Calculated properties

molybdenum difluoride dioxide (MoO2F2) in Fmm2, No. 42 | r²SCAN+D4 | unit-cell volume: 257.8 Å³ | number of atoms in the cell: 20 | volume per atom: 12.89 Å³
CuNi2Pt in P3m1, No. 156 | EAM (force field) | unit-cell volume: 47.58 Å³ | number of atoms in the cell: 4
cotunnite-type strontium hydride in Pnma, No. 62 | r²SCANh | unit-cell volume: 178.1 Å³ | number of formula units Z: 4
Y2Ba3O6 in Cmce, No. 64 | r²SCAN+rVV10 | unit-cell volume: 813.6 Å³ | number of formula units Z: 4
indium oxide (In2O3) in R-3, No. 148 | GGA-PBEsol | unit-cell volume (hexagonal axes, 30 atoms): 403.2 Å³
V4HfS5Se5 in P3m1, No. 156 | PBE+D3(BJ) | unit-cell volume: 278.0 Å³ | number of formula units Z: 1 | volume per atom: 18.54 Å³
CoBiF6 in P-1, No. 2 | HSE | unit-cell volume: 134.7 Å³ | number of atoms in the cell: 8
WNa2Cl6 in P-31c, No. 163 | r²SCAN+rVV10 | unit-cell volume: 439.6 Å³ | number of atoms in the cell: 18
Hg4Cd3ZnMg4 in P-43m, No. 215 | MS-PBEl | unit-cell volume: 283.4 Å³ | number of atoms in the cell: 12
C5H5NS in P21/c | r²SCAN+rVV10 | unit-cell volume: 490.6 Å³ | number of atoms in the cell: 48 | volume per atom: 10.22 Å³
PbAl2HfO6 in R32 | GGA-PBE | unit-cell volume (hexagonal axes, 30 atoms): 321.8 Å³ | volume per atom: 10.73 Å³
BC8 silicon | PET-OMat-S (machine-learned potential) | unit-cell volume: 294.7 Å³ | number of atoms in the cell: 16
Al3As2Sb in I-4m2, No. 119 | SevenNet-l3i5 (machine-learned potential) | unit-cell volume: 311.9 Å³ | number of atoms in the cell: 12
AlRu2La2 in C2/c, No. 15 | MACE-MPA-0 (machine-learned potential) | unit-cell volume: 443.5 Å³ | number of atoms in the cell: 20
TaPd4Pt4 in I4/mmm | r²SCAN | unit-cell volume (Z = 2): 274.5 Å³
Zn3HgS4 in Cm, No. 8 | Stillinger-Weber (force field) | unit-cell volume (16 atoms): 338.7 Å³
cadmium silicon phosphide (CdSiP2) in I-42d, No. 122 | r²SCAN+rVV10 | unit-cell volume: 336.8 Å³ | number of atoms in the cell: 16 | volume per atom: 21.05 Å³
delafossite copper aluminum oxide in R-3m, No. 166 | r²SCAN | unit-cell volume (hexagonal axes, Z = 3): 118.8 Å³
Ir4TeSe5 in P21212 | r²SCAN+rVV10 | unit-cell volume (20 atoms): 378.2 Å³
Hg2Se in R-3m, No. 166 | r²SCAN+rVV10 | unit-cell volume (hexagonal axes): 248.4 Å³ | number of formula units Z: 3 | volume per atom: 27.60 Å³
Li2O in Pnma | rigid-ion Morse (force field) | unit-cell volume: 93.21 Å³ | number of formula units Z: 4 | volume per atom: 7.768 Å³
lanthanum fluorosulfide (LaSF) in P6_3/mmc, No. 194 | AM05 | unit-cell volume (6 atoms): 115.0 Å³ | volume per atom: 19.17 Å³
Cu2HgTiSe2Te2 in C2 | r²SCAN | unit-cell volume: 417.4 Å³ | number of formula units Z: 2 | volume per atom: 26.09 Å³
Ga6N2Sb3As in P1 | GGA-PBEsol | unit-cell volume: 247.8 Å³ | number of formula units Z: 1
Fe3Sb2O7Br in R3m, No. 160 | r²SCAN+U+rVV10 | unit-cell volume (hexagonal axes): 572.9 Å³ | number of atoms in the cell: 39
BiAlO4 in Cmmm, No. 65 | GGA-PBEsol | unit-cell volume: 135.0 Å³ | number of atoms in the cell: 12
NiCuAl2 in Fm-3m | rSCAN | unit-cell volume (16 atoms): 195.4 Å³
Al4Ga2N3As3 in P3m1, No. 156 | MACE-MPA-0 (machine-learned potential) | unit-cell volume: 198.2 Å³ | number of formula units Z: 1
Zn2TeSe in P-4m2, No. 115 | vdW-DF-cx | unit-cell volume: 101.6 Å³ | number of formula units Z: 1
ScTlCaN2 in R3m, No. 160 | GGA-PBE | unit-cell volume (hexagonal axes): 246.9 Å³ | number of atoms in the cell: 15
cesium strontium chloride (CsSrCl3) in Cmcm, No. 63 | GGA-PBE | unit-cell volume (20 atoms): 712.8 Å³ | volume per atom: 35.64 Å³
ZnAg2SiSe4 in P-3m1, No. 164 | PBE+D3(BJ) | unit-cell volume (Z = 1): 178.2 Å³ | volume per atom: 22.28 Å³